NiSi on Si(001), with segregated Mo | r2SCAN with HSE06 band edges (remark: this method failed its lab check) | n-type barrier height 0.60 eV | p-type barrier height 0.52 eV
WSi2C3 [Cmc21] | PBEsol | electronic DOS in a window of about ±0.4 eV centered on the Fermi energy 0.234 states/eV per atom
Li2AmN2 [P-3m1] | r2SCAN | magnitude of the spin contribution to the americium magnetic moment in the presence of SOC 4.82 μB | magnitude of the spin contribution to the nitrogen magnetic moment in the presence of SOC 0.27 μB | net spin magnetisation including spin-orbit coupling 4.85 μB per formula unit
CoPt12Cu3 [P4/mmm] | r2SCAN | E_form -0.14 eV/atom